With DFT (r2SCAN), we obtain for the O 1s core level of SrMoO3 (space group P4/mmm) (reference: IrO2, in space group 136) a binding energy from the Fermi level of 530.28 eV, a binding energy shift of 0.28 eV, an initial state part of the shift of -0.21 eV and a screening part of the shift of 0.49 eV.